Formula, Symmetry, System, Method, Result, experiment
orthorhombic lanthanum magnesium iron hydride LaMgFeH5, No. 44, -, r²SCAN, V/N 10 Å^3/atom, -
AlB3N4, P-43m, -, GGA-PBEsol, bulk elastic modulus 316 GPa, -
orthorhombic manganese iron chromium oxide MnFeCrO4, No. 74, -, r²SCAN, formation enthalpy -2.1 eV/atom, -
orthorhombic lithium oxide Li2O2, No. 62, -, r²SCAN, formation enthalpy -1.5 eV/atom, Li2O2 (P63/mmc): formation enthalpy = -151.7 kcal/mol (298 K)
tetragonal SrWO4, -, -, GGA-PBEsol, formation enthalpy -2.7 eV/atom, "formation enthalpy = -1639.7 kJ/mol (tetragonal, 298 K)"
tetragonal CuGe2P2, No. 141, compare: mixture, DFT-LDA, LDA-calculated energy gap 0.00 eV, -
hexagonal BaZrSe3, P63/mmc, -, rev-vdW-DF2, volumetric mass density 5.53 g cm⁻³; formation energy ΔE_cp relative to the most competing phases 65 meV atom⁻¹; density of states at the Fermi level 0.18 per eV per atom, -
hexagonal sodium tin phosphide NaSnP, No. 186, -, rev-vdW-DF2, V/N 26 Å^3/atom, -
LiNiF3, Imm2, -, r2SCAN+U, net spin moment 0.0 Bohr magnetons per atom, -
Hg3Zn7Cl20, C2, -, r2SCAN+rVV10, mean refractive index change per unit pressure 47.25 10⁻³ per GPa; maximum M_2 (longitudinal acoustic mode) 99.97 10⁻¹⁵ s³/kg; largest Brillouin scattering figure of merit n⁷p²/ρv 750.4 10⁻⁹ m² s/kg, -
L12 YIn3, -, -3% (001) biaxial strain, GGA-PBE, density of states N(E) averaged over approximately E_F ± 0.2 eV 0.481 states/eV per atom; E(ε) − E(0) 21.31 meV atom⁻¹; mean in-plane stress σ_∥ (positive = tensile) -3.679 GPa, -
perovskite KMgF3, -, "substitutional Bi impurity at the Mg site (Bi_{Mg}), Bi doping level: 25%", GGA-PBEsol, total spin moment m_s of the cell 1 μB, -
SrAg2Si2, I4/mmm, -, GGA-PBE, computed bandgap energy 0.0 eV, -
ReCoB, P-62m, -, r²SCAN, maximum local moment m_max 0.99 μB; magnetic polarization J 0.55 T; modulus of the electron spin polarization P(E_F) 12 %; energy of the lowest non-ferromagnetic order relative to the ferromagnetic state 19.9 meV per magnetic atom, -
Lu2Y3In3, P63/mcm, -, r²SCAN, volumetric mass density 7.06 g cm⁻³; formation energy ΔE_cp relative to the most competing phases 8 meV atom⁻¹; atomization energy per atom 4.04 eV/atom; density of states at the Fermi level 0.82 per eV per atom, -
half-Heusler TiCoAs, -, -, DFT-LDA, bulk elastic modulus 194 GPa, -
tetragonal gadolinium cobalt silicide GdCo2Si2, No. 139, -, r²SCAN, maximum local moment m_max 7.11 μB; magnetic polarization J 0.00 T; modulus of the electron spin polarization P(E_F) 0.0 %; energy of the lowest non-ferromagnetic order relative to the ferromagnetic state -31 meV per magnetic atom, -
cubic strontium cadmium oxide SrCd3O4, No. 221, -, GGA-PBEsol, bulk elastic modulus 126 GPa, -
WSSe, -, "sheet, two layers, parallel, Se over W", PET-OMat-S+D3(BJ) (machine-learned potential), adhesion energy between the two layers 0.534 J/m², -
orthorhombic Li2Al3O4N, No. 36, -, r²SCAN, formation enthalpy -2.7 eV/atom, -
orthorhombic titanium boride Ti3B4, No. 71, -, r²SCAN, root-mean-square band velocity at E_F 4.50 10⁵ m/s, -
Sm2Ru2O7, Fd-3m, -, r²SCAN, V/N 12 Å^3/atom, -
monoclinic rubidium thallium aluminum fluoride Rb2Tl2Al3F13, No. 11, -, r2SCAN+rVV10, bulk elastic modulus 31 GPa, -
tetragonal gallium aluminum nitride GaAl2N3, No. 139, -, DFT-LDA, average electron effective mass 0.47 m₀, -